formula & symmetry & case & theory & remark & result \\
\hline
Ti$_4$Ge$_2$SnPb & No. 10 & - & MACE-MPA-0 (machine-learned potential) & - & lowest optical phonon at the zone centre (negative if imaginary) 35.50 cm⁻¹ \\
MgScPt & I4mm & on the lattice of MgScNi & PET-OMat-S (machine-learned potential) & - & lowest optical phonon at the zone centre (negative if imaginary) 172.2 cm⁻¹ \\
BAl$_2$N$_3$ & No. 9 & -2% biaxial strain in the (100) plane & DFT (PBEsol) & - & lowest optical phonon at the zone centre (negative if imaginary) 240.6 cm⁻¹; mean electronic relative permittivity 4.845; long-wavelength refractive index (mean over directions) 2.201 \\
FrLuO$_2$ & No. 194 & - & r²SCAN+D3(BJ) & - & lowest optical phonon at the zone centre (negative if imaginary) 33.77 cm⁻¹; mean electronic relative permittivity 4.165; long-wavelength refractive index (mean over directions) 2.041; birefringence (extraordinary less ordinary index) -0.076 \\
Sr$_2$Ru$_4$Ge$_2$AsP & No. 38 & +2% biaxial strain in the (100) plane & DFT (r2SCAN) & - & lowest optical phonon at the zone centre (negative if imaginary) 99.28 cm⁻¹ \\
L12-ordered Ni$_3$Co & - & +2.4% biaxial strain in the (001) plane, other dimensions held & DFT (r2SCAN) & doubtful: the cells may be in different spin or electronic states, so their differences needn't come from the stated change & lowest optical phonon at the zone centre (negative if imaginary) 182.8 cm⁻¹ \\
K$_2$S$_2$O$_5$ & No. 11 & -2.25% biaxial strain in the (001) plane & SOGGA & - & lowest optical phonon at the zone centre (negative if imaginary) 50.50 cm⁻¹ \\
CaMgZn2Al & I-4m2 & - & HSE03 & - & lowest optical phonon at the zone centre (negative if imaginary) 102.8 cm⁻¹ \\
InAlSb$_2$ & No. 160 & +1.6% uniaxial strain along [11-20], other dimensions held & hybrid DFT (HSE06) & - & lowest optical phonon at the zone centre (negative if imaginary) 33.18 cm⁻¹ \\
1T-SnSe$_2$ & - & +1.5% shear strain between [11-20] and [1-100] & optB88-vdW & - & lowest optical phonon at the zone centre (negative if imaginary) 116.7 cm⁻¹ \\
Na$_2$ZnSiS$_2$Se$_2$ & No. 42 & - & PET-OMAD-S (machine-learned potential) & - & lowest optical phonon at the zone centre (negative if imaginary) 54.56 cm⁻¹ \\
Ga$_2$AlP$_2$Sb & No. 119 & - & PBEsol+D3(BJ) & - & lowest optical phonon at the zone centre (negative if imaginary) 59.03 cm⁻¹ \\
NiAl4Ge & P4/mmm & - & DFT-LDA & - & lowest optical phonon at the zone centre (negative if imaginary) 127.6 cm⁻¹ \\
Rb4SSe & P4/mmm & +1% biaxial strain in the (001) plane, other dimensions held & PET-MAD-S 1.6+D3(BJ) (machine-learned potential) & - & lowest optical phonon at the zone centre (negative if imaginary) 51.60 cm⁻¹ \\
Mo$_3$Al$_2$ & No. 127 & - & DFT (PBEsol) & - & lowest optical phonon at the zone centre (negative if imaginary) 66.82 cm⁻¹ \\
Pd2Tl3 & P-3m1 & -0.8% biaxial strain in the (10-10) plane & DFT (r2SCAN) & - & lowest optical phonon at the zone centre (negative if imaginary) 54.94 cm⁻¹ \\
hcp Ag & No. 194 & +2.25% shear strain between [11-20] and [0001] & PET-OMAD-S (machine-learned potential) & - & lowest optical phonon at the zone centre (negative if imaginary) 63.84 cm⁻¹ \\
Co$_2$NiAl & No. 123 & at 3 GPa & hybrid DFT (HSE06) & - & lowest optical phonon at the zone centre (negative if imaginary) 179.9 cm⁻¹ \\
Mg$_3$Zn$_2$Sn & No. 123 & - & hybrid DFT (HSE06) & - & lowest optical phonon at the zone centre (negative if imaginary) 62.08 cm⁻¹ \\
chalcopyrite ZnSnAs$_2$ & No. 122 & -0.8% uniaxial strain along [001] & DFT (PBEsol) & - & lowest optical phonon at the zone centre (negative if imaginary) 58.69 cm⁻¹ \\
RbCd$_4$P$_2$Bi & No. 166 & - & DFT (PBEsol) & - & lowest optical phonon at the zone centre (negative if imaginary) 25.45 cm⁻¹ \\
D022 TaAl3 & I4/mmm & +2% biaxial strain in the (001) plane, other dimensions held & MACE-MPA-0 (machine-learned potential) & - & lowest optical phonon at the zone centre (negative if imaginary) 159.5 cm⁻¹ \\
Sc2SnSe & R-3m & - & DFT-LDA & - & lowest optical phonon at the zone centre (negative if imaginary) 117.7 cm⁻¹ \\
SeAt & P-1 & - & PET-MAD-S 1.6+D3(BJ) (machine-learned potential) & doubtful: it relaxed to a cell whose proportions differ from the given one's by over 8% & lowest optical phonon at the zone centre (negative if imaginary) 42.51 cm⁻¹ \\